bixbyite yttrium oxide, migration of the Ga_Y–V_Y pair, charge state -3 by r2SCAN (remark: this method missed its lab check) => migration barrier in all three dimensions 2.27 eV
ZnSe, Cr migration by the interstitial mechanism, zinc-blende, charge +1, unpaired electrons: 5 by RPA+ on r²SCAN's orbitals (remark: this method missed its lab check) => migration barrier in all three dimensions 0.41 eV
zincblende boron nitride, gold hopping between interstitial positions, charge state +1 by r2SCAN (remark: this method missed its lab check) => migration barrier in all three dimensions 3.71 eV
bixbyite indium oxide, V_O migration, charge state +2 by HSE06 (remark: not checked against measurements) => Em (second-shortest jump, 2.83 Å) 1.17 eV
Ruddlesden-Popper barium orthostannate, V_O migration, ion charge: -2, path: the easiest by r²SCAN on a learned potential's paths => diffusion barrier 0.59 eV
tetragonal zirconia, hydrogen hopping between interstitial positions, charge state +1 by HSE06 => energy barrier for three-dimensional migration 0.36 eV
zincblende gallium phosphide, titanium hopping between interstitial positions, charge state +1, unpaired electrons: 3 by HSE06 => energy barrier for three-dimensional migration 1.82 eV
tetragonal tin monoxide, tungsten hopping between interstitial positions, charge state +3, unpaired electrons: 1 by HSE06 (remark: r2SCAN's barrier changed by +0.41 eV from the smaller supercell to the larger, so it may not be converged in the cell's size) => (0 0 1) in-plane migration barrier 2.22 eV
SrTiO3 (space group I4/mcm), Pt migration by the interstitial mechanism, tetragonal, charge +2 by HSE06 => energy barrier for three-dimensional migration 3.65 eV
Si, As migration by the interstitial mechanism, diamond-cubic, charge -1 by RPA+ on HSE06's orbitals (remark: HSE06's gap at that k-point is only 0.49 eV in one structure, and the RPA is unsure at small gaps; The program warned of gap_may_close) => migration barrier in all three dimensions 0.62 eV
garnet YAG, nickel hopping between interstitial positions, charge state 0 by RPA+ on HSE06's orbitals (remark: this method missed its lab check) => migration barrier in all three dimensions 0.71 eV
wurtzite gallium nitride, migration of the Ti_Ga–V_Ga pair, charge state -2 by HSE06 (remark: this method missed its lab check) => activation energy for migration in the (0 0 1) plane 2.36 eV
Ag (space group Fm-3m), Si migration by the vacancy mechanism, fcc, on Ag's site, paired with a vacancy of Ag by r2SCAN => energy barrier for three-dimensional migration 0.41 eV, highest TS energy among impurity hops 0.41 eV, Arrhenius activation energy for diffusion 1.15 eV, vacancy formation energy (Evf) 0.86 eV, Eb (solute–vacancy, positive = attractive) 0.12 eV
bcc molybdenum, migration of the Pt_Mo–V_Mo pair by r2SCAN => energy barrier for three-dimensional migration 1.51 eV, highest TS energy among impurity hops 0.95 eV, Arrhenius activation energy for diffusion 3.93 eV, vacancy formation energy (Evf) 3.07 eV, Eb (solute–vacancy, positive = attractive) 0.65 eV
ordered zincblende In0.5Ga0.5As, lanthanum hopping between interstitial positions, charge state +3 by RPA+ on r²SCAN's orbitals => activation energy for migration in the (0 0 1) plane 0.78 eV
Cu3 O5 Sr2 (space group Cmmm, orthorhombic), V_Sr migration, ion charge: 2, path: the easiest by r²SCAN on a learned potential's paths => diffusion barrier 2.55 eV